Simulation summary

corundum-type Ga2O3, partner: Ag(111) by r2SCAN+rVV10 → work of adhesion to Ag(111) by r2SCAN+rVV10 1.14 J/m², wetting ratio with Ag(111) by r2SCAN+rVV10 0.48, energy of the interface with Ag(111) by r2SCAN+rVV10 1.52 J/m²